Crystal; Space group; Functional; Unit cell volume [Å³]; Number of formula units Z
Y4N2BrCl5; Cm, No. 8; DFT-PBEsol; 542.2; 2
Nb2CrO7; Cm, No. 8; PBE+U; 822.6; 6